Simulation summary

r²SCAN predicts that Ce2GaSb4As [No. 107] has a volume of the conventional unit cell (16 atoms) of 395.8 Å³.
r²SCAN predicts that LiPtAl2 [No. 225] has a volume of the conventional unit cell of 221.1 Å³ and a number of formula units Z of 4.
PET-OMat-S (machine-learned potential) gives Hf2Ge2PI [No. 99] a volume of the conventional unit cell (Z = 1) of 120.5 Å³.
r²SCAN predicts that BaPdSn2Bi [No. 107] has a volume of the conventional unit cell of 287.0 Å³ and a number of formula units Z of 2.
HSEsol+SOC gives Ga4BAs3Sb2 [No. 8] a volume of the conventional unit cell (20 atoms) of 446.3 Å³ and a volume per atom of 22.31 Å³.
r²SCAN predicts that Sr2Sc2Ge2O [No. 139] has a volume of the conventional unit cell (14 atoms) of 316.3 Å³.
r²SCAN gives NdPdGa3 [No. 119] a volume of the conventional unit cell of 189.7 Å³, a number of formula units Z of 2 and a volume per atom of 18.97 Å³.
r2SCAN+rVV10 gives YZrGe2 [P21/m] a volume of the conventional unit cell of 163.7 Å³ and a number of formula units Z of 2.